{"compound": "CaGd2O4", "space_group": "Pnma", "method": "r2SCAN", "Weiss constant θ [K]": -20}
{"compound": "In₂Te", "space_group": "Cmcm", "system": "ε_biax = -2% in the (100) plane", "method": "PBEsol", "minimum optical phonon frequency ω_min at the Γ point (imaginary modes negative) [cm-1]": 21.16}
{"compound": "CuS₃ScTl", "space_group": "P2₁/m", "method": "r2SCAN", "calculated band gap in the presence of spin-orbit coupling [eV]": 0.00}
{"compound": "Ba₄Cd₃Gd₂S₁₀", "space_group": "Cmc2₁", "method": "r²SCAN+rVV10", "nearest-neighbour Cd–S distance [Å]": 2.43, "nearest-neighbour Gd–S distance [Å]": 2.76, "nearest-neighbour Ba–S distance [Å]": 3.09}